1. hexagonal HfZr₂Ti (space group P6̄m2): PET-OMAD rise of pressure for each kelvin at fixed volume and 300 K by a learned potential 1.81 MPa/K
2. cubic ZrPtGe (space group F4̄3m): PET-OMAD rise of pressure for each kelvin at fixed volume and 300 K by a learned potential 3.20 MPa/K
3. tetragonal ThTiO₄ (space group I4₁/amd): PET-MAD rise of pressure for each kelvin at fixed volume and 300 K by a learned potential 0.37 MPa/K
4. Ta2WB2 (space group P4/mbm): PET-OMAD rise of pressure for each kelvin at fixed volume and 300 K by a learned potential 4.67 MPa/K
5. tetragonal BaU₂O₇ (space group I4₁/amd): PET-OMat rise of pressure for each kelvin at fixed volume and 300 K by a learned potential 2.76 MPa/K
6. hexagonal ScMoSi (space group P6̄2m): PET-OMAD rise of pressure for each kelvin at fixed volume and 300 K by a learned potential 3.71 MPa/K